Computed values

1. BAlAsSb (space group Pmm2): MACE-MPA-0 (machine-learned potential) (remark: doubtful: it relaxed to a cell whose proportions differ from the given one's by over 8%) cell volume (4 atoms) 81.63 Å³
2. Sr2CaYTe4 (space group P2/m): r2SCAN+rVV10 cell volume (Z = 1) 265.3 Å³
3. Mo3ZrS8 (space group P-6m2): rev-vdW-DF2 unit cell volume (12 atoms) 226.7 Å³, volume per atom 18.89 Å³
4. BaHgS2 (space group Pmc21): LAK conventional cell volume 475.2 Å³, number of formula units Z 4, volume per atom 29.70 Å³
5. Ba2MgSeO6 (space group Fm-3m): r²SCAN unit cell volume (40 atoms) 504.9 Å³
6. ZrTl6 (space group Fm-3m): OFR2 unit-cell volume 765.6 Å³, number of atoms in the cell 28, volume per atom 27.34 Å³
7. ytterbium nickel phosphide Yb2Ni12P7 (space group P-6): r²SCAN volume of the conventional unit cell 253.7 Å³, number of formula units Z 1
8. AuCu5 (space group P-62m): TM unit-cell volume (6 atoms) 73.93 Å³
9. BiSbV2O8 (space group P422): PET-OMAD-S (machine-learned potential) unit-cell volume 145.4 Å³, number of formula units Z 1
10. scandium zirconium chloride Sc7Zr2Cl11 (space group Amm2): r²SCAN unit cell volume 1090 Å³, number of atoms in the cell 40
11. Ti3Fe2Ru4Si3 (space group Imm2): r2SCAN+rVV10 unit cell volume (24 atoms) 301.6 Å³
12. BiHgOTe (space group C2): MACE-MPA-0 (machine-learned potential) conventional cell volume 406.0 Å³, number of atoms in the cell 16
13. AmMoP2O8 (space group C2/m): r2SCAN+U cell volume (Z = 2) 308.9 Å³
14. hafnium zirconium sulfide HfZr3S8 (space group Cmmm): GGA-PBEsol unit cell volume 467.2 Å³, number of atoms in the cell 24, volume per atom 19.46 Å³
15. Al3GaPN3 (space group Pm): LDA unit cell volume (8 atoms) 99.43 Å³
16. magnesium orthotitanate (space group I4/mmm): r²SCAN unit cell volume 141.5 Å³, number of atoms in the cell 14